First-principles data

tetragonal MoFe2Rh5 (space group #139)
functional: r2SCAN
minimum iron–rhodium bond distance d_min: 2.59 angstrom
minimum molybdenum–rhodium bond distance d_min: 2.69 angstrom
smallest rhodium–rhodium separation d_min: 2.69 angstrom

VRh2Cu (space group Pmmn)
functional: r2SCAN
minimum rhodium–copper bond distance d_min: 2.56 angstrom
minimum vanadium–rhodium bond distance d_min: 2.56 angstrom

Ta5NbMo6 (space group Immm)
functional: r2SCAN
minimum niobium–molybdenum bond distance d_min: 2.78 angstrom
minimum tantalum–molybdenum bond distance d_min: 2.78 angstrom

triclinic C36H34O2 (space group #2)
functional: r2SCAN+rVV10
minimum carbon–hydrogen bond distance d_min: 1.08 angstrom
smallest carbon–carbon separation d_min: 1.34 angstrom
minimum carbon–oxygen bond distance d_min: 1.36 angstrom